{"compound": "Sr2TaN3", "space_group": "No. 15", "system": "vanadium at the Ta position", "method": "r2SCAN with HSE06 band edges", "remark": "further charges may be stable", "zero phonon line (hole capture at charge -1) [eV]": 3.04, "relaxation energy (hole capture at charge -1) [eV]": 0.56, "mean phonon energy (hole capture at charge -1) [meV]": 81, "lower bound on the Huang Rhys factor (hole capture at charge -1)": 6.9, "classical barrier to nonradiative capture (hole capture at charge -1) [eV]": 2.75, "emission peak if radiative (hole capture at charge -1) [eV]": 2.48}
{"compound": "AgZnGaF6", "space_group": "No. 163", "method": "HSE06", "calculated band gap [eV]": 4.12}
{"compound": "Pd4PtAgAu2", "space_group": "No. 123", "method": "r2SCAN", "states at the Fermi level per eV per atom of its element (Pd 4d)": 0.95, "states at the Fermi level per eV per atom of its element (Pt 5d)": 1.44, "states at the Fermi level per eV per atom of its element (Ag 4d)": 0.080, "states at the Fermi level per eV per atom of its element (Au 5d)": 0.21}
{"compound": "BaIrGe3", "space_group": "No. 107", "method": "r2SCAN", "net moment [μB per atom]": 0.00}
{"compound": "K2PuCl5", "space_group": "No. 62", "method": "r2SCAN+U", "nearest neighbours (Pu–Cl) [Å]": 2.75, "nearest neighbours (K–Cl) [Å]": 3.16}
{"compound": "BiAlO3", "space_group": "R3m", "system": "neutral O vacancy, O-rich", "method": "r2SCAN", "remark": "Another defect let the crystal relax to a form that is 3 meV per atom lower, so the crystal is unstable at 0 K, and these numbers are for the undistorted form", "unrelaxed formation energy [eV]": 5.77, "change of net moment [μB]": 0.0}
{"compound": "LiSr4B3N6", "space_group": "No. 229", "method": "an estimate of Ce³⁺'s light (r2SCAN+U ΔSCF and a learned potential's force constants, scaled to measurement)", "estimated energy of Ce³⁺'s 5d-4f emission [eV]": 2.46}
{"compound": "YTa7O19 (yttrium heptatantalate)", "space_group": "No. 188", "method": "r2SCAN", "volume [Å³ per atom]": 12.3}
{"compound": "CdZn2PBr3", "space_group": "No. 6", "method": "r2SCAN+rVV10", "gap slope with pressure [meV/GPa]": 10.7, "calculated gap slope with log volume [eV]": -0.30, "calculated least direct gap slope with log volume [eV]": -0.30, "hydrostatic bulk modulus [GPa]": 28.4}
{"compound": "NiCoSe2", "space_group": "P-4m2", "method": "r2SCAN + spin-orbit coupling", "magnetic anisotropy constant [MJ/m³]": -1.89, "magnetic anisotropy energy [meV per magnetic atom]": -0.86}
{"compound": "CaSnTe2", "space_group": "P4/mmm", "method": "PBEsol", "elastic Debye temperature [K]": 219.9}
{"compound": "AlMo(BO3)2", "space_group": "R-3", "system": "temperature: 300, grain: 20", "method": "r2SCAN+U", "share of the heat-carrying phonons' scattering that is by four-phonon collisions at 300 K by the Boltzmann equation in r2SCAN+U [%]": 2.1, "free path beyond which half of the heat is carried at 300 K by the Boltzmann equation in r2SCAN+U [nm]": 94.6}
{"compound": "UGeO4", "space_group": "I41/a", "method": "r2SCAN+U and HSE06", "highest polar longitudinal frequency [cm-1]": 806}
{"compound": "Al2IrO6", "space_group": "P42/mnm", "method": "HSE06", "calculated least direct gap [eV]": 1.12}
{"compound": "LiSr2ReN4", "space_group": "No. 11", "method": "r2SCAN", "hole mass (along b) [m_e]": 0.92, "hole mass (at 12° from [101]) [m_e]": 3.9, "hole mass (at 19° from [10−1]) [m_e]": 9.2}
{"compound": "NbO2 (niobium dioxide)", "space_group": "No. 14", "method": "r2SCAN + spin-orbit coupling", "remark": "The undoped crystal's own electrons and holes change the coefficient by 10 μV/K or more up to 10¹⁹ per cm³ at 600 K and up to 10²⁰ at 900 K, and the second set's often at heavier doping and lower temperature too. Those values, of which some even have their sign reversed, hang on the gap, and on giving electrons and holes the same relaxation time. r2SCAN usually makes a gap too narrow. HSE06 gives these bands a gap of 1.16 eV", "undoped Seebeck coefficient (third, 300 K) [μV/K]": 109, "undoped Seebeck coefficient (third, 600 K) [μV/K]": 29, "undoped Seebeck coefficient (third, 900 K) [μV/K]": -23}
{"compound": "Li3SbSe4", "space_group": "No. 215", "method": "HSE06", "calculated smallest direct gap [eV]": 3.000}
{"compound": "C26H24Cl6Ga2P2", "space_group": "No. 2", "method": "r2SCAN+rVV10", "energy above hull [meV/atom]": 112, "cohesive energy [eV/atom]": 4.83, "density [g/cm³]": 1.69}
{"compound": "AlGa", "space_group": "R-3m", "system": "-1.5% biaxial strain in the (0001) plane, other dimensions held", "method": "PBEsol", "lowest optical phonon at the zone centre (negative if imaginary) [cm⁻¹]": 96.15}
{"compound": "WSSe monolayer (S side down) supported on Zr (0001)", "method": "r2SCAN+rVV10", "remark": "the sheet didn't stay whole", "unrelaxed work of separation [J/m²]": 2.75, "spacing [Å]": 1.81, "work function of the contact [eV]": 4.38, "change of vacuum level on adding the sheet [eV]": -0.458}
{"compound": "AgCuInAlTe4", "space_group": "I-4", "method": "HSE06+D3", "volume [Å³ per atom]": 29.1}
{"compound": "AgCuAuI2Br2", "space_group": "No. 5", "system": "1 + 1 superlattice", "method": "GFN1-xTB (tight binding)", "remark": "doubtful: it relaxed to a cell whose proportions differ from the given one's by over 8%", "volume [Å³ per atom]": 31.9}
{"compound": "NaAuSe2", "space_group": "No. 14", "system": "p-type conduction", "method": "r2SCAN + spin-orbit coupling", "remark": "The undoped crystal's own electrons and holes change the coefficient by 10 μV/K or more up to 10¹⁹ per cm³ at 900 K, and the second set's often at heavier doping and lower temperature too. Those values hang on the gap, and on giving electrons and holes the same relaxation time. r2SCAN usually makes a gap too narrow. HSE06 gives these bands a gap of 1.56 eV", "Seebeck coefficient at 600 K (doping 1e+18 per cm³) [μV/K]": 742, "Seebeck coefficient at 600 K (doping 1e+19 per cm³) [μV/K]": 544, "Seebeck coefficient at 600 K (doping 1e+20 per cm³) [μV/K]": 348, "Seebeck coefficient at 600 K (doping 1e+21 per cm³) [μV/K]": 166}
{"compound": "Mn3FeAl4", "space_group": "P4/mmm", "method": "PBEsol+DMFT at 600 K with a fixed double counting, paramagnetic", "paramagnet's gap by DMFT [eV]": 0.0, "largest instantaneous local moment along one axis by DMFT [μB]": 2.97, "paramagnet's largest lasting local moment along one axis by DMFT [μB]": 2.57}
{"compound": "HgSb2", "space_group": "I4122", "method": "r2SCAN+rVV10", "volume [Å³ per atom]": 31.6}
{"compound": "ordered Sn0.2Ge0.7Si0.1", "space_group": "No. 44", "method": "HSE06", "volume [Å³ per atom]": 24.8}
{"compound": "a-Si3N4", "system": "S at the N position", "method": "HSE06", "remark": "this method missed its lab check in oxides; a learned potential made the glass; only 2 of 6 sites gave a value", "standard deviation over sites of the vertical level above valence band (charge +2 to +1) [eV]": 0.41, "standard deviation over sites of the vertical level above valence band (charge -1 to 0) [eV]": 1.47}
{"compound": "CaFeSi", "space_group": "No. 129", "method": "r2SCAN", "bulk modulus [GPa]": 63}
{"compound": "PuTe2 (plutonium ditelluride)", "space_group": "No. 129", "method": "r2SCAN+rVV10", "states at the Fermi level per eV per atom of its element (Pu 6d)": 0.099, "states at the Fermi level per eV per atom of its element (Pu 5f)": 2.36, "states at the Fermi level per eV per atom of its element (Te 5s)": 0.016, "states at the Fermi level per eV per atom of its element (Te 5p)": 0.18}
{"compound": "InTaO4 (indium tantalate)", "space_group": "No. 65", "method": "LDA", "binding energy of a hydrogen-like donor [meV]": 11.1, "orbital radius of a hydrogen-like donor [Å]": 17.6, "binding energy of a hydrogen-like acceptor [meV]": 37.4, "orbital radius of a hydrogen-like acceptor [Å]": 5.1, "static permittivity that screens a point charge": 39.4}
{"compound": "L12 NbRh3 (111)/rhombohedral Al2O3 (0001) stack", "method": "r2SCAN+rVV10", "remark": "this method failed a lab check: work of separation", "work of separation [J/m²]": 2.09}
{"compound": "BaSrMgTeO6", "space_group": "No. 216", "method": "r2SCAN shifted to the HSE06 gap", "onset of direct absorption at 10 per μm [eV]": 5.95, "direct absorption at 589 nm [per μm]": 0.00, "efficiency of an ideal solar cell 0.5 μm thick by direct absorption [%]": 0.0}